Calculated properties

We ran revPBE on ReO3-type ScF3 and found that its cell volume is 68.53 Å³, its number of atoms in the cell is 4 and its volume per atom is 17.13 Å³. We ran PET-OMat-S (machine-learned potential) on Ag2Hg2TiS4 [I-42m] and found that its cell volume (18 atoms) is 420.2 Å³. We ran GGA-PBE on rhombohedral Ca3La2W2O12 [R-3, rhombohedral] and found that its cell volume (hexagonal axes, Z = 3) is 772.9 Å³. We ran HSE on rock-salt YTe [Fm-3m] and found that its cell volume (8 atoms) is 231.2 Å³. We ran r²SCAN on cubic NbIr3 [Pm-3m, cubic] and found that its cell volume is 59.28 Å³, its number of formula units Z is 1 and its volume per atom is 14.82 Å³. We ran optPBE-vdW on rhombohedral TiBi2FeO6 [R3, rhombohedral] and found that its cell volume (hexagonal axes, Z = 3) is 392.6 Å³. When cubic Rb6OTe2 [Fm-3m, cubic] is calculated with MS0, the cell volume is 1398 Å³ and the number of atoms in the cell is 36. When trigonal Hf5NbC3 [P31m, trigonal] is calculated with PET-OMat-S (machine-learned potential), the cell volume is 145.3 Å³ and the number of atoms in the cell is 9. We ran PET-MAD-S 1.6 (machine-learned potential) on cubic Li2WO4 [Fd-3m, cubic] and found that its cell volume is 596.7 Å³ and its number of atoms in the cell is 56. We ran MS0 on monoclinic MgSe2 [C2/m, monoclinic] and found that its cell volume (6 atoms) is 148.8 Å³. When orthorhombic SmNi2Zn [Pmma, orthorhombic] is calculated with GGA-PBE, the cell volume is 135.3 Å³, the number of formula units Z is 2 and the volume per atom is 16.91 Å³. When trigonal Cu6Sn [P3, trigonal] is calculated with r²SCAN, the cell volume is 1131 Å³, the number of formula units Z is 11 and the volume per atom is 14.69 Å³. We ran GGA-PBEsol on InAu3O6 [P-1] (remark: doubtful: it relaxed to a cell whose proportions differ from the given one's by over 8%) and found that its cell volume is 135.3 Å³ and its number of atoms in the cell is 10. When orthorhombic BaBiS3 [P212121, orthorhombic] is calculated with r²SCAN+rVV10, the cell volume is 1096 Å³, the number of atoms in the cell is 40 and the volume per atom is 27.39 Å³. When L10 MnPd [P4/mmm, tetragonal] is calculated with GGA-PBE, the cell volume (2 atoms) is 29.66 Å³. When tetragonal BaMgAu2Ga [I-4m2, tetragonal] is calculated with PET-MAD-S 1.6 (machine-learned potential) (remark: doubtful: it relaxed to a cell whose proportions differ from the given one's by over 8%), the cell volume (Z = 2) is 237.8 Å³. When AgSn4 [Ccce] is calculated with PET-OMAD-S (machine-learned potential), the cell volume (Z = 4) is 496.4 Å³. We ran PET-OMat-S (machine-learned potential) on cubic CsIn [Fd-3m, cubic] and found that its cell volume (16 atoms) is 675.8 Å³. We ran r²SCAN on tetragonal Ca4Bi2O [I4/mmm, tetragonal] and found that its cell volume is 371.8 Å³, its number of atoms in the cell is 14 and its volume per atom is 26.55 Å³. We ran SevenNet-l3i5+D3(BJ) (machine-learned potential) on rhombohedral Al2CF2 [R-3m, rhombohedral] (remark: doubtful: it relaxed to a cell whose proportions differ from the given one's by over 8%) and found that its cell volume (hexagonal axes, 15 atoms) is 150.0 Å³. We ran GGA-PBEsol on monoclinic TiP4 [C2/m, monoclinic] and found that its cell volume (Z = 2) is 164.4 Å³ and its volume per atom is 16.44 Å³. When TiAl2NbCo8 [P3m1] is calculated with GGA-PBEsol, the cell volume is 140.5 Å³ and the number of formula units Z is 1. When tetragonal SrAg2Al2 [P4/nmm, tetragonal] is calculated with r²SCAN, the cell volume (10 atoms) is 219.9 Å³ and the volume per atom is 21.99 Å³. We ran rigid-ion Morse (force field) on Ti3GeO8 [Immm] and found that its cell volume (24 atoms) is 244.6 Å³.